Computed values

* BiAsO$_{4}$ (#65): SevenNet-l3i5 (machine-learned potential) unit cell volume 158.0 Å³, number of formula units Z 2
* TaNb2Mo8 (C2/m): GGA-PBEsol unit cell volume 348.9 Å³, number of formula units Z 2